According to r2SCAN meta-GGA, B1 Li1 S4 Si1 (space group I$\bar{4}$) has a magnetic moment of 0.0 μB per atom. At the r2SCAN meta-GGA level, Cl1 F1 In1 Rb1 (space group Cc) shows a magnetic moment of 0.0 μB per atom. At the r2SCAN+rVV10 level, ordered Hg$_{0.5}$Cd$_{0.25}$Zn$_{0.25}$S (space group I$\bar{4}$) shows a magnetic moment of 0.0 μB per atom. At the r2SCAN meta-GGA level, FeBeSi (space group I4mm) shows a magnetic moment of 0.0 μB per atom. At the DFT (PBE) level, ordered MnCoSb$_{0.5}$As$_{0.5}$ (space group P$\bar{4}$m2) ((1,1) superlattice) shows a magnetic moment of 1.0 μB per atom. According to r2SCAN+rVV10, P2 Pd3 S2 Se6 (space group P$\bar{3}$m1) has a magnetic moment of 0.0 μB per atom. According to r2SCAN meta-GGA, Mg2Ir3Sn (space group P63/mmc) has a magnetic moment of 0.0 μB per atom. At the r2SCAN meta-GGA level, CaAl2O4 (space group Fd-3m) shows a magnetic moment of 0.0 μB per atom. According to r2SCAN meta-GGA, Hg3 Rb1 (space group P6$_3$/mmc) has a magnetic moment of 0.0 μB per atom. According to r2SCAN0, K2TlScF6 (space group F-43m) has a magnetic moment of 0.0 μB per atom. At the r2SCAN meta-GGA level, La2Co15Ni2 (space group R-3m) shows a magnetic moment of 1.4 μB per atom. At the r2SCAN+rVV10 level, C1 N2 Pb1 (space group Pnma) shows a magnetic moment of 0.0 μB per atom. According to r2SCAN meta-GGA, Li2 O7 Sr1 V2 (space group I4/mmm) has a magnetic moment of 0.0 μB per atom. According to r2SCAN+rVV10, Ba1 O4 U1 (space group R$\bar{3}$m) has a magnetic moment of 0.0 μB per atom. At the r2SCAN meta-GGA level, NpReB4 (space group Pbam) (remark: the magnetic order is undecided) shows a magnetic moment of 0.5 μB per atom. At the r2SCAN meta-GGA level, Al1 Nb3 Zr2 (space group P6$_3$/mmc) shows a magnetic moment of 0.0 μB per atom. According to r2SCAN+rVV10, F2 O1 U1 (space group P6$_3$/mmc) has a magnetic moment of 0.0 μB per atom. At the r2SCAN meta-GGA level, Hf2 Nb1 O8 Y1 (space group P2/c) shows a magnetic moment of 0.0 μB per atom. According to DFT (PBEsol), H5 Ti2 (space group R$\bar{3}$m) has a magnetic moment of 0.0 μB per atom. According to HSE06 hybrid DFT, Cs5BiSnTe3 (space group P1) has a magnetic moment of 0.0 μB per atom. At the r2SCAN meta-GGA level, Cs2 I4 O2 U1 (space group C2/m) shows a magnetic moment of 0.0 μB per atom. At the r2SCAN meta-GGA level, Mn1 Nb1 O6 Sr2 (space group C2/m) shows a magnetic moment of 0.0 μB per atom. According to r2SCAN+rVV10, F2 O1 Si1 (space group Pnma) has a magnetic moment of 0.0 μB per atom. At the r2SCAN+rVV10 level, PbSi2O6 (space group P-31m) shows a magnetic moment of 0.0 μB per atom.